Computed values

1. In₄AsSb₃ (space group Fmm2): MACE-MPA-0 (machine-learned potential) energy relative to the Pmm2 order -1.117 meV/atom
2. TiRhSi (space group Pnma): r2SCAN (remark: metallic, and in good metals electrons carry most of the heat) electronic thermal conductivity by Wiedemann Franz at 300 K 6.4 W/(m K), bulk over shear modulus 2.05, longitudinal sound speed 6.95 km/s, transverse sound speed 3.78 km/s, mean sound speed 4.21 km/s, Debye temperature 516 K, minimum lattice thermal conductivity 1.4 W/(m K)
3. tellurium (space group P3₂21): HSE06+D3 volume 38.4 Å³/atom
4. Ba₂SrNSb (space group P4/mmm), with the lattice vectors of Ba₂SrNBi: r2SCAN lowest optical phonon at the zone centre (negative if imaginary) -37.86 cm⁻¹